When CuIn2AsTe2 in I-4m2 is calculated with r²SCAN, the unit cell volume is 356.6 Å³, the number of atoms in the cell is 12 and the volume per atom is 29.72 Å³. We ran r²SCAN on Ag3MoO3F3 in R3 and found that its unit cell volume (hexagonal axes) is 416.4 Å³ and its number of atoms in the cell is 30. We ran r²SCAN on Sc3N in C2/m and found that its unit cell volume (16 atoms) is 292.8 Å³. When Ta2V2CN3 in Pm is calculated with MACE-MPA-0 (machine-learned potential), the unit cell volume is 80.45 Å³, the number of atoms in the cell is 8 and the volume per atom is 10.06 Å³. When SrGe3SiO9 in P321 is calculated with HSE06, the unit cell volume (42 atoms) is 525.4 Å³. We ran r2SCAN+D3(BJ) on LaLuO2Bi2S4 in Imma and found that its unit cell volume (40 atoms) is 871.8 Å³. When LiTiVO4 in P4_322 is calculated with r2SCAN+U, the unit cell volume is 292.6 Å³ and the number of formula units Z is 4. We ran r2SCAN+rVV10 on 2H-CrS2 and found that its unit cell volume (6 atoms) is 102.0 Å³ and its volume per atom is 17.00 Å³. When rhombohedral Bi in R-3m is calculated with r2SCAN+D4, the unit cell volume (hexagonal axes, 6 atoms) is 215.6 Å³ and the volume per atom is 35.93 Å³. When Rh2BeAl in Cmmm is calculated with r²SCAN, the unit cell volume (16 atoms) is 190.6 Å³. When RaRuO4 in Pnma is calculated with r²SCAN, the unit cell volume is 417.8 Å³ and the number of formula units Z is 4. We ran r2SCAN+rVV10 on Cs2SCl6 in Fm-3m and found that its unit cell volume is 1037 Å³ and its number of formula units Z is 4. When YMnC in Pnma is calculated with PBEsol, the unit cell volume (12 atoms) is 179.0 Å³ and the volume per atom is 14.92 Å³. We ran PBEsol on Ni2SnSb in Amm2 and found that its unit cell volume (Z = 2) is 128.9 Å³. When SnHfSi2O8 in Imm2 is calculated with MACE-MPA-0 (machine-learned potential), the unit cell volume (24 atoms) is 247.5 Å³. We ran r2SCANh on La3Ti2N5I2 in I4/mmm and found that its unit cell volume is 473.8 Å³ and its number of atoms in the cell is 24.